{"formula": "Re4Ir5B", "sg": "No. 187", "xc": "r²SCAN", "total magnetic moment per formula unit [μB]": 0.00}
{"formula": "AuCdSn", "sg": "No. 216", "xc": "r²SCAN", "magnetic moment [μB per formula unit]": 0.00}
{"formula": "Ba3Ti2O7", "sg": "No. 42", "xc": "r²SCAN", "net moment per formula unit [μB]": 0.00}
{"formula": "KAuS", "sg": "Cmcm", "xc": "HSE06+D3", "net magnetic moment [μB/formula unit]": 0.00}
{"formula": "LiIrGa2", "sg": "Fm-3m", "xc": "r²SCAN", "magnetic moment per formula unit [μB]": 0.00}
{"formula": "Sr7Y5Os4O24", "sg": "No. 1", "xc": "r²SCAN", "total magnetic moment [μB per formula unit]": 0.05}
{"formula": "mcconnellite (CuCrO2)", "xc": "revTPSS", "remark": "in its own antiferromagnetic order", "total magnetic moment per formula unit [μB]": 0.00}
{"formula": "Mn2CoO3", "sg": "No. 71", "xc": "GGA-PBEsol", "remark": "another spin order may be lower", "magnetic moment [μB/formula unit]": 11.25}
{"formula": "L12 VPd3", "xc": "r²SCAN", "remark": "other calculations of this phase find no net moment", "M_tot per f.u. [Bohr magnetons]": 1.35}
{"formula": "CuGe2P3", "sg": "No. 9", "xc": "r²SCAN+rVV10", "total spin moment per formula unit [μB]": 0.00}
{"formula": "CsLiIrCl6", "sg": "No. 149", "xc": "r²SCAN", "remark": "another spin order may be lower", "total magnetic moment [μB per formula unit]": 1.00}
{"formula": "B2SO6", "sg": "No. 122", "xc": "GGA-PBE", "M_tot per f.u. [Bohr magnetons]": 0.00}
{"formula": "cubic Na2MoO4", "xc": "r²SCAN", "M_tot per f.u. [Bohr magnetons]": 0.00}
{"formula": "Cs2NiBr5", "sg": "No. 107", "xc": "GGA-PBEsol", "magnetic moment per formula unit [μB]": 1.00}
{"formula": "SiHBr", "sg": "P21/m", "xc": "r²SCAN+D4", "total spin moment [μB per formula unit]": 0.00}
{"formula": "TiPdIn", "sg": "No. 63", "xc": "GGA-PBEsol", "remark": "doubtful: two programs disagree under PBEsol", "total spin moment [μB per formula unit]": 0.47}
{"formula": "InSbSi2Se6", "sg": "No. 163", "xc": "r²SCAN+rVV10", "M_tot per f.u. [Bohr magnetons]": 0.00}
{"formula": "UMoCo2", "sg": "No. 17", "xc": "r²SCAN", "remark": "the magnetic order is undecided", "magnetic moment per formula unit [μB]": 0.00}
{"formula": "CdGe2Te3", "sg": "No. 71", "xc": "r²SCAN+rVV10", "total magnetic moment [μB per formula unit]": 0.00}
{"formula": "Fr2KYbF6", "sg": "No. 225", "xc": "r²SCAN", "net moment [μB/formula unit]": 1.0}
{"formula": "RhSiTe", "sg": "No. 14", "xc": "HSEsol", "total magnetic moment [μB per formula unit]": 0.00}
{"formula": "AlBO3", "sg": "No. 63", "xc": "r²SCAN", "total spin moment [μB per formula unit]": 0.00}
{"formula": "Nb5C4N", "sg": "No. 12", "xc": "r²SCAN", "total magnetic moment [μB/formula unit]": 0.00}
{"formula": "beta-BaB2O4", "xc": "r²SCAN", "total magnetic moment [μB/formula unit]": 0.00}